Formula	Symmetry	Functional	Remark	Result
CoPd3GeSi3	Pm	r²SCAN	-	unit cell volume 114.4 Å³; number of formula units Z 1
TiGeTe6	C2/m	r²SCAN+rVV10	-	volume of the conventional unit cell 953.0 Å³; number of atoms in the cell 32
orthorhombic CrWN$_2$	Cmcm	r²SCAN	-	conventional cell volume (Z = 4) 162.9 Å³
tetragonal Ag$_3$PSe$_4$	I$\bar{4}$2m	r²SCAN+D4	-	conventional cell volume (16 atoms) 395.8 Å³
O1-NiO$_2$	P$\bar{3}$m1	rev-vdW-DF2	-	conventional cell volume (3 atoms) 29.52 Å³
PmNiSi2	Cmcm	r²SCAN	-	volume of the unit cell 270.2 Å³; number of atoms in the cell 16
monoclinic YAgSTe	C2/m	HSE	-	unit cell volume 411.4 Å³; number of formula units Z 4
orthorhombic NaMg$_2$AlF$_8$	Cmmm	r²SCAN	-	unit cell volume 264.0 Å³; number of atoms in the cell 24
tetragonal Cd$_2$HgTe$_3$	I$\bar{4}$m2	LDA+U	-	unit cell volume 399.6 Å³; number of formula units Z 2
In6NP4As	P3m1	GGA-PBEsol	-	volume of the conventional unit cell 289.2 Å³; number of formula units Z 1; volume per atom 24.10 Å³
orthorhombic InSbS$_3$	Cmc2$_1$	PET-OMat-S+D3(BJ) (machine-learned potential)	-	cell volume (Z = 4) 467.4 Å³
cubic KNa$_3$H$_4$	Pm$\bar{3}$m	GGA-PBEsol	-	cell volume 129.3 Å³; number of formula units Z 1
blue bronze K$_3$Mo$_{10}$O$_{30}$	-	PBE+D3	-	cell volume 1232 Å³; number of atoms in the cell 86; volume per atom 14.33 Å³
rhombohedral Bi$_3$GaSe$_6$	R3m	HSE06+D3(BJ)	-	volume of the unit cell (hexagonal axes, 30 atoms) 765.4 Å³
orthorhombic La$_2$Zn$_2$Al$_4$SiGe	Amm2	r²SCAN	-	volume of the unit cell 393.0 Å³; number of formula units Z 2; volume per atom 19.65 Å³
G-phase Hf$_6$Co$_7$Al$_{16}$	-	r²SCAN+rVV10	-	volume of the conventional unit cell (Z = 4) 1684 Å³; volume per atom 14.52 Å³
tetragonal Rb$_2$NiBr$_5$	I4mm	r²SCAN	-	unit cell volume (Z = 2) 549.5 Å³
Al2AsSb	P3m1	PBE+D3	-	unit-cell volume 213.7 Å³; number of formula units Z 2
tetragonal Nb$_3$Mo$_2$Cu	P4/mmm	PET-OMat-S (machine-learned potential)	-	cell volume 98.73 Å³; number of formula units Z 1
TiSiN2O	Cc	GGA-PBE	-	cell volume V (20 atoms) 287.9 Å³
fcc Ir	Fm$\bar{3}$m	GGA-PBEsol	-	conventional cell volume (4 atoms) 56.14 Å³
monoclinic ordered Ta$_{0.5}$Nb$_{0.5}$Sb	P2$_1$/m	r²SCAN+rVV10	-	unit cell volume (8 atoms) 169.0 Å³
ZrPtZn	P-62m	r²SCAN	-	volume of the conventional unit cell (9 atoms) 156.5 Å³
cubic ScHfRuRh	F$\bar{4}$3m	r²SCAN	-	unit-cell volume (Z = 4) 266.9 Å³
tetragonal Al$_3$B$_2$Sb$_5$	I$\bar{4}$m2	GGA-PBEsol	-	volume of the conventional unit cell (20 atoms) 487.7 Å³
tetragonal Mn$_2$AlPt	P4/mmm	HISS	not the ground state	volume of the unit cell 60.96 Å³; number of atoms in the cell 4
rhombohedral CdPbBr$_6$	R$\bar{3}$	r²SCAN+rVV10	-	unit-cell volume (hexagonal axes) 724.3 Å³; number of atoms in the cell 24; volume per atom 30.18 Å³
GaSc3N3As	P3m1	PET-OMAD-S (machine-learned potential)	doubtful: it relaxed to a cell whose proportions differ from the given one's by over 8%	unit cell volume 124.5 Å³; number of atoms in the cell 8; volume per atom 15.56 Å³
Sc6AsS5	C2/m	PET-MAD-S 1.6 (machine-learned potential)	-	unit cell volume 435.8 Å³; number of formula units Z 2
trigonal SrLaPd$_2$Sb$_2$	P$\bar{3}$m1	PET-OMat-S (machine-learned potential)	-	cell volume (6 atoms) 160.7 Å³; volume per atom 26.78 Å³
Cu4IBr2Cl	Pm	r²SCAN+rVV10	-	unit-cell volume (8 atoms) 179.3 Å³
AuCu3-type UPb$_3$	-	HSE	not the ground state; doubtful: the cell isn't fully relaxed	conventional cell volume 116.6 Å³; number of formula units Z 1